Formula & Space group & Case & Method & Bulk modulus [GPa] & experiment \\
\hline
MgZnSi2N4 & Pc & - & DFT-r2SCAN & 200 & - \\
BaSn$_4$P$_6$O$_{24}$ & No. 148 & - & DFT-r2SCAN & 68 & - \\
CO$_2$ & No. 136 & initially P42/mnm & r2SCAN+rVV10 & 11 & CO2 (I, Pa-3): bulk modulus 6.1 GPa \\
Ba2Mn(BO3)2 & C2/m & - & r2SCAN+U & 89 & - \\